Formula	Symmetry	Theory	Inverse range of the screening [Å⁻¹]
Zr2Ru3OsSi2	No. 224	a fit to the RPA's screening (on r²SCAN's bands)	1.52